crystal, space group, theory, remark, result
HgTh2Te, Fm-3m, r²SCAN+rVV10, -, total magnetic moment per formula unit 0.00 μB
MnS, Cmc21, r2SCAN, -, total magnetic moment per formula unit 0.00 μB
NiFeCsSb2, Pmma, r2SCAN, -, total magnetic moment per formula unit 0.00 μB
Re4CaSi2, Pnnm, r2SCAN, -, total magnetic moment 0.00 μB per formula unit
RuPtGeSi, P4mm, PBEsol, -, net moment 0.39 μB/formula unit
Cu2GaBS4, I-42m, r²SCAN+rVV10, -, magnetic moment per formula unit 0.00 μB
FeCr2, Fmmm, HSE06, other calculations of this phase find no net moment, net magnetic moment 2.11 μB per formula unit
CrOCl, Pmmn, B3LYP, it relaxed far from the starting structure, magnetic moment per formula unit 3.0 μB
ReOCN, P3m1, r2SCAN, -, magnetic moment 0.00 μB/formula unit
Ga3Ru3Co2, R3m, r2SCAN, -, magnetic moment 0.00 μB per formula unit
InTa3, Pm-3n, r2SCAN, -, total magnetic moment 0.00 μB/formula unit
Li2H3IO6, P63, r²SCAN+rVV10, -, magnetic moment 0.00 μB per formula unit